DFT results

[SCAN+rVV10] Zn3BeTeS3 [R3m, rhombohedral]: unit cell volume (hexagonal axes, Z = 3) = 477.1 Å³
[r²SCAN+rVV10] NiMoV2 [P4/mmm, tetragonal]: unit cell volume = 52.01 Å³, number of atoms in the cell = 4, volume per atom = 13.00 Å³
[r²SCAN] Ca2Ni4SiP3 [P4mm]: unit cell volume = 143.2 Å³, number of atoms in the cell = 10
[PBEsol] AlGaIn2As4 [P3m1, trigonal]: unit cell volume = 203.3 Å³, number of formula units Z = 1
[r²SCAN] Mg3Sr2O5 [Cmcm, orthorhombic]: unit cell volume = 2173 Å³, number of atoms in the cell = 160
[r²SCAN] MoZrN2 [Pnma, orthorhombic]: unit cell volume (16 atoms) = 176.3 Å³
[PBE] Ni4V4NbP4 [I4/m, tetragonal]: unit cell volume (26 atoms) = 319.8 Å³, volume per atom = 12.30 Å³
[PBEsol] Re3MoO8 [P2, monoclinic]: unit cell volume = 124.6 Å³, number of atoms in the cell = 12, volume per atom = 10.38 Å³